Simulation summary

rhombohedral ordered Mg0.5Hg0.5Te [R3m] was studied in DFT-r2SCAN, where its conventional cell volume (hexagonal axes, 12 atoms) equals 415.4 Å³. monoclinic RuNi [P2/m] was studied in DFT-PBE, where its conventional cell volume (6 atoms) equals 74.52 Å³ and its volume per atom equals 12.42 Å³. Within DFT (LDA), hexagonal NiWSb2 [P63/mmc] is found to have a conventional cell volume of 144.4 Å³ and a number of formula units Z of 2. orthorhombic YAuZn3 [Cmcm] was studied in DFT-r2SCAN, where its conventional cell volume equals 371.2 Å³, its number of atoms in the cell equals 20 and its volume per atom equals 18.56 Å³. tetragonal NaAlGeO4 [I-4] was studied in DFT-r2SCAN, where its conventional cell volume (Z = 2) equals 196.0 Å³ and its volume per atom equals 14.00 Å³. tetragonal ZrSi5N8 [I-4] was studied in PET-OMat-S+D3(BJ) (machine-learned potential), where its conventional cell volume equals 294.9 Å³ and its number of formula units Z equals 2. tetragonal In3Al [P4/mmm] was studied in DFT-PBE, where its conventional cell volume equals 99.47 Å³, its number of formula units Z equals 1 and its volume per atom equals 24.87 Å³. Within r2SCAN+U, monoclinic NaNiCo2O6 [C2/m] is found to have a conventional cell volume of 230.2 Å³ and a number of atoms in the cell of 20. HfMnRhGe [F-43m] was studied in DFT-PBEsol, where its conventional cell volume (Z = 4) equals 226.8 Å³. HfSSe [P3m1] was studied in vdW-DF, where its conventional cell volume equals 77.44 Å³, its number of atoms in the cell equals 3 and its volume per atom equals 25.81 Å³. triclinic SbB3N3F3 [P1] was studied in r2SCAN+rVV10, where its conventional cell volume (20 atoms) equals 249.6 Å³. Within EAM (force field), hexagonal Fe2CoNi [P-6m2] is found to have a conventional cell volume of 45.05 Å³ and a number of formula units Z of 1.